Computed values

| Formula | Space group | System | Theory | Conduction band minimum below the vacuum level [eV] |
|---|---|---|---|---|
| Ba₂CrO₄(100) surface | Pnma | terminated by O (out of BaO) over Ba (out of BaO) and Ba, from the bulk band edges | r²SCAN+U | 0.91 |